Calculated properties

At the r2SCAN+rVV10 level, C₈H₁₆N₄O₅ (P2₁) shows an energy above the ground-state hull of 121 meV atom⁻¹, a cohesive energy of 4.50 eV atom⁻¹ and a density of 1.54 g/cm^3. According to r2SCAN+rVV10, Ga₂Se₅ (I4/m) has an energy above the ground-state hull of 39 meV atom⁻¹, a cohesive energy of 3.25 eV atom⁻¹ and a density of 5.21 g/cm^3. According to r2SCAN+U, Na₂V(CO₃)(SO₄) (P2₁/m) has an energy above the ground-state hull of 95 meV atom⁻¹ and a density of 2.69 g/cm^3. According to r2SCAN+U, Y₂VO₅ (P2₁2₁2₁) has an energy above the ground-state hull of 52 meV atom⁻¹ and a density of 5.03 g/cm^3. According to r2SCAN+rVV10, Tl₂HfBr₅Cl (I4mm) has an energy above the ground-state hull of 10 meV atom⁻¹, a cohesive energy of 3.67 eV atom⁻¹, a density of 6.16 g/cm^3 and a ΔH_f (incl. SOC) of -1.386 eV atom⁻¹. At the DFT (r2SCAN) level, Gd3Cu3Sb4 (I-43d) shows an energy above the ground-state hull of 0.0 meV atom⁻¹, a cohesive energy of 4.22 eV atom⁻¹, a density of 8.59 g/cm^3 and a ΔH_f (incl. SOC) of -0.824 eV atom⁻¹. According to DFT (r2SCAN), MgCd₂NpO₆ (P2₁/c) has an energy above the ground-state hull of 0.0 meV atom⁻¹, a cohesive energy of 4.87 eV atom⁻¹, a density of 7.85 g/cm^3 and a ΔH_f (incl. SOC) of -2.369 eV atom⁻¹. According to r2SCAN+rVV10, La6Ge3Se14 (P3) has an energy above the ground-state hull of 0.0 meV atom⁻¹, a cohesive energy of 4.94 eV atom⁻¹ and a density of 5.83 g/cm^3. At the r2SCAN+U level, MgMn₂Ge₄O₁₂ (C2) shows an energy above the ground-state hull of 65 meV atom⁻¹ and a density of 4.50 g/cm^3. At the r2SCAN+U level, SrCu(OH)4·H2O (P2/c) shows an energy above the ground-state hull of 7 meV atom⁻¹ and a density of 3.13 g/cm^3. According to r2SCAN+rVV10, Ba11InAs9 (Iba2) has an energy above the ground-state hull of 0.0 meV atom⁻¹, a cohesive energy of 3.93 eV atom⁻¹ and a density of 5.41 g/cm^3. At the DFT (r2SCAN) level, Cd₂OS (Cm) shows an energy above the ground-state hull of 82 meV atom⁻¹, a cohesive energy of 2.94 eV atom⁻¹ and a density of 5.64 g/cm^3. At the r2SCAN+rVV10 level, C6H10Cl2CuN14 (P21/c) shows an energy above the ground-state hull of 397 meV atom⁻¹, a cohesive energy of 4.26 eV atom⁻¹ and a density of 1.94 g/cm^3. Experimentally, PtSnS (orthorhombic) has a density of 10.06 g/cm³ (X-ray density). According to DFT (r2SCAN), PtSnS (Pca2₁) has an energy above the ground-state hull of 0.0 meV atom⁻¹, a cohesive energy of 4.63 eV atom⁻¹, a density of 9.82 g/cm^3 and a ΔH_f (incl. SOC) of -0.644 eV atom⁻¹. At the r2SCAN+rVV10 level, Cs₂EuI₄ (I4/mmm) shows an energy above the ground-state hull of 47 meV atom⁻¹, a cohesive energy of 3.19 eV atom⁻¹, a density of 4.13 g/cm^3 and a ΔH_f (incl. SOC) of -1.776 eV atom⁻¹. According to DFT (r2SCAN), NaNb2O4(PO4) (P212121) has an energy above the ground-state hull of 0.0 meV atom⁻¹, a cohesive energy of 6.07 eV atom⁻¹ and a density of 3.76 g/cm^3.